Computed values

Q: What does DFT (r2SCAN) give for Ba<sub>2</sub>SnS<sub>3</sub>F<sub>2</sub> [Pnma, No. 62]?
A: The one-dimensional rms displacement of Ba atoms at 0 K is 0.038 Å, the one-dimensional rms displacement of Sn atoms at 0 K is 0.039 Å, the one-dimensional rms displacement of S atoms at 0 K is 0.056 Å and the one-dimensional rms displacement of F atoms at 0 K is 0.067 Å.

Task: estimate the r2SCAN with HSE06 band edges result for a Mg-on-Cu antisite in CuMgVO<sub>4</sub> [Cmcm, No. 63] (remark: further charges may be stable).
Answer: (0/+) thermodynamic transition level above the valence band edge 1.73 eV and (0/+) thermodynamic transition level below the conduction band edge 0.91 eV